Rb3AlAs2 in Ibam; r2SCAN+rVV10; effective mass of electrons 0.19 m₀